Simulation summary

CaSnAsBr3 in R3m | r2SCAN+rVV10 | cell volume V (hexagonal axes, Z = 3): 577.6 Å³
VO$_{2}$F in P2$_{1}$/c, no. 14 | r2SCAN+rVV10 | cell volume: 186.4 Å³ | number of formula units Z: 4